At the r2SCAN with spin–orbit coupling level, Ga2AlTe3 (C2/m) shows an undoped electrical conductivity over relaxation time at 900 K of 0.00077 ×10¹⁸ per Ω m s.

At the r2SCAN with spin–orbit coupling level, BiTe2 (C2/m) (remark: The undoped crystal's own electrons and holes change the coefficient by 10 μV/K or more up to 10¹⁹ per cm³ at 300 K, up to 10¹⁹ at 600 K and up to 10²⁰ at 900 K, and the second set's often at heavier doping and lower temperature too. Those values hang on the gap, and on giving electrons and holes the same relaxation time. r2SCAN usually makes a gap too narrow. HSE06 gives these bands a gap of 0.15 eV) shows an undoped conductivity-to-relaxation-time ratio in the third most conductive principal direction at 300 K of 0.077 ×10¹⁸ per Ω m s, an undoped conductivity-to-relaxation-time ratio in the third most conductive principal direction at 600 K of 0.40 ×10¹⁸ per Ω m s and an undoped conductivity-to-relaxation-time ratio in the third most conductive principal direction at 900 K of 1.2 ×10¹⁸ per Ω m s.

At the r2SCAN with spin–orbit coupling level, stannite Cu2HgSnTe4 (remark: The undoped crystal's own electrons and holes change the coefficient by 10 μV/K or more up to 10²⁰ per cm³ at 300 K, up to 10²⁰ at 600 K and up to 10²⁰ at 900 K, and the second set's often at heavier doping and lower temperature too. Those values, of which some even have their sign reversed, hang on the overlap, and on giving electrons and holes the same relaxation time. r2SCAN can close a real gap. HSE06 gives these bands a gap of 0.19 eV) shows an undoped electrical conductivity over relaxation time at 300 K of 8.3 ×10¹⁸ per Ω m s, an undoped electrical conductivity over relaxation time at 600 K of 10 ×10¹⁸ per Ω m s and an undoped electrical conductivity over relaxation time at 900 K of 13 ×10¹⁸ per Ω m s.

According to HSE06 with spin–orbit coupling, Ca2AuN (Cmcm) has a σc/τ (undoped, 300 K) of 40 ×10¹⁸ per Ω m s, a σc/τ (undoped, 600 K) of 50 ×10¹⁸ per Ω m s and a σc/τ (undoped, 900 K) of 58 ×10¹⁸ per Ω m s.

At the r2SCAN with spin–orbit coupling level, Bi2Sn2Te5 (P-3m1, #164) (remark: The undoped crystal's own electrons and holes change the coefficient by 10 μV/K or more up to 10¹⁹ per cm³ at 300 K, up to 10²⁰ at 600 K and up to 10²⁰ at 900 K, and the second set's often at heavier doping and lower temperature too. Those values hang on the overlap, and on giving electrons and holes the same relaxation time. r2SCAN can close a real gap. HSE06 gives these bands no gap) shows an undoped electrical conductivity over relaxation time at 300 K of 3.5 ×10¹⁸ per Ω m s, an undoped electrical conductivity over relaxation time at 600 K of 7.9 ×10¹⁸ per Ω m s and an undoped electrical conductivity over relaxation time at 900 K of 12 ×10¹⁸ per Ω m s.

According to HSE06 with spin–orbit coupling, CoGeS (P2_1/c, #14) has an undoped conductivity-to-relaxation-time ratio in the third most conductive principal direction at 300 K of 0.0022 ×10¹⁸ per Ω m s, an undoped conductivity-to-relaxation-time ratio in the third most conductive principal direction at 600 K of 0.26 ×10¹⁸ per Ω m s and an undoped conductivity-to-relaxation-time ratio in the third most conductive principal direction at 900 K of 1.5 ×10¹⁸ per Ω m s.

At the r2SCAN with spin–orbit coupling level, beta1-NiZn (P4/mmm, #123) (remark: The undoped crystal's own electrons and holes change the coefficient by 10 μV/K or more up to 10²¹ per cm³ at 300 K, up to 10²¹ at 600 K and up to 10²¹ at 900 K, and the second set's often at heavier doping and lower temperature too. Those values, of which some even have their sign reversed, hang on the overlap, and on giving electrons and holes the same relaxation time) shows an undoped electrical conductivity over relaxation time along the a axis at 300 K of 630 ×10¹⁸ per Ω m s, an undoped electrical conductivity over relaxation time along the a axis at 600 K of 630 ×10¹⁸ per Ω m s, an undoped electrical conductivity over relaxation time along the a axis at 900 K of 630 ×10¹⁸ per Ω m s, a σc/τ (undoped, 300 K) of 1300 ×10¹⁸ per Ω m s, a σc/τ (undoped, 600 K) of 1300 ×10¹⁸ per Ω m s and a σc/τ (undoped, 900 K) of 1300 ×10¹⁸ per Ω m s.

According to HSE06 with spin–orbit coupling, Ba3Sr2CaTe6 (C2/m) has an undoped electrical conductivity over relaxation time along the best-conducting direction at 900 K of 3.3e-05 ×10¹⁸ per Ω m s, a second-largest principal value of intrinsic σ/τ at 900 K of 3.3e-05 ×10¹⁸ per Ω m s and an undoped conductivity-to-relaxation-time ratio in the third most conductive principal direction at 900 K of 3.3e-05 ×10¹⁸ per Ω m s.

According to r2SCAN with spin–orbit coupling, Sr3As4 (Fdd2) (remark: The undoped crystal's own electrons and holes change the coefficient by 10 μV/K or more up to 10¹⁸ per cm³ at 600 K and up to 10¹⁹ at 900 K, and the second set's often at heavier doping and lower temperature too. Those values, of which some even have their sign reversed, hang on the gap, and on giving electrons and holes the same relaxation time. r2SCAN usually makes a gap too narrow. HSE06 gives these bands a gap of 1.12 eV) has an undoped electrical conductivity over relaxation time at 600 K of 0.0028 ×10¹⁸ per Ω m s and an undoped electrical conductivity over relaxation time at 900 K of 0.075 ×10¹⁸ per Ω m s.

According to HSE06 with spin–orbit coupling, AlSiP (P3m1, #156) has an undoped electrical conductivity over relaxation time at 900 K of 0.00050 ×10¹⁸ per Ω m s.

According to HSE06 with spin–orbit coupling, CuIn5Se4S4 (P-42m, #111) has an undoped electrical conductivity over relaxation time at 900 K of 0.0029 ×10¹⁸ per Ω m s.

According to r2SCAN with spin–orbit coupling, SrAg2O2 (I4_1/amd, #141) has an undoped electrical conductivity over relaxation time at 900 K of 0.00017 ×10¹⁸ per Ω m s.

According to HSE06 with spin–orbit coupling, Sr4Bi2O (P2_1/m, #11) has an undoped electrical conductivity over relaxation time at 300 K of 0.035 ×10¹⁸ per Ω m s, an undoped electrical conductivity over relaxation time at 600 K of 0.37 ×10¹⁸ per Ω m s and an undoped electrical conductivity over relaxation time at 900 K of 1.1 ×10¹⁸ per Ω m s.

According to HSE06 with spin–orbit coupling, Ca2ZnSb2 (Cmc2_1, #36) has an undoped electrical conductivity over relaxation time at 300 K of 8.9e-05 ×10¹⁸ per Ω m s, an undoped electrical conductivity over relaxation time at 600 K of 0.027 ×10¹⁸ per Ω m s and an undoped electrical conductivity over relaxation time at 900 K of 0.24 ×10¹⁸ per Ω m s.

According to HSE06 with spin–orbit coupling, Y3Ag3TiS8 (R-3m) has an undoped electrical conductivity over relaxation time at 900 K of 0.00071 ×10¹⁸ per Ω m s.

According to HSE06 with spin–orbit coupling, CdInSbTe (R3m, #160) has an undoped electrical conductivity over relaxation time at 300 K of 1.5e-05 ×10¹⁸ per Ω m s, an undoped electrical conductivity over relaxation time at 600 K of 0.0097 ×10¹⁸ per Ω m s and an undoped electrical conductivity over relaxation time at 900 K of 0.11 ×10¹⁸ per Ω m s.

According to r2SCAN with spin–orbit coupling, In2Te2Se (Cc, #9) has an undoped electrical conductivity over relaxation time along the best-conducting direction at 600 K of 3.9e-05 ×10¹⁸ per Ω m s, an undoped electrical conductivity over relaxation time along the best-conducting direction at 900 K of 0.0034 ×10¹⁸ per Ω m s, a second-largest principal value of intrinsic σ/τ at 600 K of 3.4e-05 ×10¹⁸ per Ω m s, a second-largest principal value of intrinsic σ/τ at 900 K of 0.0033 ×10¹⁸ per Ω m s, an undoped conductivity-to-relaxation-time ratio in the third most conductive principal direction at 600 K of 3.2e-05 ×10¹⁸ per Ω m s and an undoped conductivity-to-relaxation-time ratio in the third most conductive principal direction at 900 K of 0.0028 ×10¹⁸ per Ω m s.

At the r2SCAN with spin–orbit coupling level, AgCd2GaTe4 (I-42m, #121) (remark: The undoped crystal's own electrons and holes change the coefficient by 10 μV/K or more up to 10¹⁸ per cm³ at 900 K, and the second set's often at heavier doping and lower temperature too. Those values hang on the gap, and on giving electrons and holes the same relaxation time. r2SCAN usually makes a gap too narrow. HSE06 gives these bands a gap of 1.18 eV) shows an undoped electrical conductivity over relaxation time at 600 K of 0.0013 ×10¹⁸ per Ω m s and an undoped electrical conductivity over relaxation time at 900 K of 0.032 ×10¹⁸ per Ω m s.

According to r2SCAN with spin–orbit coupling, CuInSnS4 (Imma) (remark: The undoped crystal's own electrons and holes change the coefficient by 10 μV/K or more up to 10¹⁸ per cm³ at 600 K and up to 10¹⁹ at 900 K, and the second set's often at heavier doping and lower temperature too. Those values, of which some even have their sign reversed, hang on the gap, and on giving electrons and holes the same relaxation time. r2SCAN usually makes a gap too narrow. HSE06 gives these bands a gap of 1.32 eV) has an undoped electrical conductivity over relaxation time at 600 K of 0.015 ×10¹⁸ per Ω m s and an undoped electrical conductivity over relaxation time at 900 K of 0.26 ×10¹⁸ per Ω m s.

According to r2SCAN with spin–orbit coupling, Zr2NiP2 (P6_3/mmc, #194) (remark: The undoped crystal's own electrons and holes change the coefficient by 10 μV/K or more up to 10²¹ per cm³ at 300 K, up to 10²¹ at 600 K and up to 10²¹ at 900 K, and the second set's often at heavier doping and lower temperature too. Those values, of which some even have their sign reversed, hang on the overlap, and on giving electrons and holes the same relaxation time. r2SCAN can close a real gap. HSE06 gives these bands no gap) has an undoped electrical conductivity over relaxation time along the a axis at 300 K of 120 ×10¹⁸ per Ω m s, an undoped electrical conductivity over relaxation time along the a axis at 600 K of 120 ×10¹⁸ per Ω m s, an undoped electrical conductivity over relaxation time along the a axis at 900 K of 130 ×10¹⁸ per Ω m s, a σc/τ (undoped, 300 K) of 100 ×10¹⁸ per Ω m s, a σc/τ (undoped, 600 K) of 110 ×10¹⁸ per Ω m s and a σc/τ (undoped, 900 K) of 120 ×10¹⁸ per Ω m s.

According to r2SCAN with spin–orbit coupling, titanium monosulfide (P-6m2, #187) (remark: The undoped crystal's own electrons and holes change the coefficient by 10 μV/K or more up to 10²⁰ per cm³ at 300 K, up to 10²¹ at 600 K and up to 10²¹ at 900 K, and the second set's often at heavier doping and lower temperature too. Those values hang on the overlap, and on giving electrons and holes the same relaxation time. r2SCAN can close a real gap. HSE06 gives these bands no gap) has an undoped electrical conductivity over relaxation time at 300 K of 35 ×10¹⁸ per Ω m s, an undoped electrical conductivity over relaxation time at 600 K of 39 ×10¹⁸ per Ω m s and an undoped electrical conductivity over relaxation time at 900 K of 45 ×10¹⁸ per Ω m s.

According to r2SCAN with spin–orbit coupling, YWC2 (Pnma, #62) (remark: The undoped crystal's own electrons and holes change the coefficient by 10 μV/K or more up to 10²¹ per cm³ at 300 K, up to 10²¹ at 600 K and up to 10²¹ at 900 K, and the second set's often at heavier doping and lower temperature too. Those values, of which some even have their sign reversed, hang on the overlap, and on giving electrons and holes the same relaxation time. r2SCAN can close a real gap. HSE06 gives these bands no gap) has a σc/τ (undoped, 300 K) of 180 ×10¹⁸ per Ω m s, a σc/τ (undoped, 600 K) of 180 ×10¹⁸ per Ω m s and a σc/τ (undoped, 900 K) of 180 ×10¹⁸ per Ω m s.

At the HSE06 with spin–orbit coupling level, Ag6TaVS8 (P-4m2) shows an undoped electrical conductivity over relaxation time along the a axis at 900 K of 0.00015 ×10¹⁸ per Ω m s and a σc/τ (undoped, 900 K) of 0.00019 ×10¹⁸ per Ω m s.

At the r2SCAN with spin–orbit coupling level, Sr2SnTe2S2 (P2_1/m, #11) (remark: The undoped crystal's own electrons and holes change the coefficient by 10 μV/K or more up to 10¹⁸ per cm³ at 600 K and up to 10¹⁹ at 900 K, and the second set's often at heavier doping and lower temperature too. Those values, of which some even have their sign reversed, hang on the gap, and on giving electrons and holes the same relaxation time. r2SCAN usually makes a gap too narrow. HSE06 gives these bands a gap of 0.87 eV) shows an undoped conductivity-to-relaxation-time ratio in the third most conductive principal direction at 300 K of 1.9e-05 ×10¹⁸ per Ω m s, an undoped conductivity-to-relaxation-time ratio in the third most conductive principal direction at 600 K of 0.0083 ×10¹⁸ per Ω m s and an undoped conductivity-to-relaxation-time ratio in the third most conductive principal direction at 900 K of 0.078 ×10¹⁸ per Ω m s.

According to r2SCAN with spin–orbit coupling, BiAsS3 (Pnma, #62) (remark: The undoped crystal's own electrons and holes change the coefficient by 10 μV/K or more up to 10¹⁹ per cm³ at 900 K, and the second set's often at heavier doping and lower temperature too. Those values hang on the gap, and on giving electrons and holes the same relaxation time. r2SCAN usually makes a gap too narrow. HSE06 gives these bands a gap of 1.29 eV) has an undoped electrical conductivity over relaxation time at 600 K of 0.0015 ×10¹⁸ per Ω m s and an undoped electrical conductivity over relaxation time at 900 K of 0.049 ×10¹⁸ per Ω m s.

According to HSE06 with spin–orbit coupling, ordered Ba0.5Sr1.5Si (Pmc2_1, #26) has an undoped electrical conductivity over relaxation time at 300 K of 2.9e-05 ×10¹⁸ per Ω m s, an undoped electrical conductivity over relaxation time at 600 K of 0.017 ×10¹⁸ per Ω m s and an undoped electrical conductivity over relaxation time at 900 K of 0.19 ×10¹⁸ per Ω m s.

According to r2SCAN with spin–orbit coupling, YCuZnAs2 (P3m1, #156) (remark: The undoped crystal's own electrons and holes change the coefficient by 10 μV/K or more up to 10¹⁸ per cm³ at 300 K, up to 10¹⁹ at 600 K and up to 10²⁰ at 900 K, and the second set's often at heavier doping and lower temperature too. Those values hang on the gap, and on giving electrons and holes the same relaxation time. r2SCAN usually makes a gap too narrow. HSE06 gives these bands a gap of 0.37 eV) has an undoped electrical conductivity over relaxation time at 300 K of 0.13 ×10¹⁸ per Ω m s, an undoped electrical conductivity over relaxation time at 600 K of 1.3 ×10¹⁸ per Ω m s and an undoped electrical conductivity over relaxation time at 900 K of 4.1 ×10¹⁸ per Ω m s.

At the HSE06 with spin–orbit coupling level, PtHg4 (Im-3m, #229) shows an undoped electrical conductivity over relaxation time at 300 K of 160 ×10¹⁸ per Ω m s, an undoped electrical conductivity over relaxation time at 600 K of 160 ×10¹⁸ per Ω m s and an undoped electrical conductivity over relaxation time at 900 K of 160 ×10¹⁸ per Ω m s.

At the HSE06 with spin–orbit coupling level, keutschite (AgCu2AsS4) shows an undoped electrical conductivity over relaxation time along the a axis at 600 K of 3e-05 ×10¹⁸ per Ω m s, an undoped electrical conductivity over relaxation time along the a axis at 900 K of 0.0037 ×10¹⁸ per Ω m s, a σc/τ (undoped, 600 K) of 3e-05 ×10¹⁸ per Ω m s and a σc/τ (undoped, 900 K) of 0.0031 ×10¹⁸ per Ω m s.

According to HSE06 with spin–orbit coupling, Sc2Rh5GeB2 (P4/mbm) has an undoped electrical conductivity over relaxation time along the a axis at 300 K of 59 ×10¹⁸ per Ω m s, an undoped electrical conductivity over relaxation time along the a axis at 600 K of 58 ×10¹⁸ per Ω m s, an undoped electrical conductivity over relaxation time along the a axis at 900 K of 57 ×10¹⁸ per Ω m s, a σc/τ (undoped, 300 K) of 500 ×10¹⁸ per Ω m s, a σc/τ (undoped, 600 K) of 500 ×10¹⁸ per Ω m s and a σc/τ (undoped, 900 K) of 500 ×10¹⁸ per Ω m s.

At the HSE06 with spin–orbit coupling level, ordered Sn0.2Ge0.8Te0.8Se0.2 (R3m, #160) shows an undoped electrical conductivity over relaxation time along the a axis at 300 K of 3.1e-05 ×10¹⁸ per Ω m s, an undoped electrical conductivity over relaxation time along the a axis at 600 K of 0.033 ×10¹⁸ per Ω m s and an undoped electrical conductivity over relaxation time along the a axis at 900 K of 0.45 ×10¹⁸ per Ω m s.

According to HSE06 with spin–orbit coupling, CsCu2Sc3Te6 (C2/m, #12) has an undoped conductivity-to-relaxation-time ratio in the third most conductive principal direction at 300 K of 7.4e-05 ×10¹⁸ per Ω m s, an undoped conductivity-to-relaxation-time ratio in the third most conductive principal direction at 600 K of 0.020 ×10¹⁸ per Ω m s and an undoped conductivity-to-relaxation-time ratio in the third most conductive principal direction at 900 K of 0.16 ×10¹⁸ per Ω m s.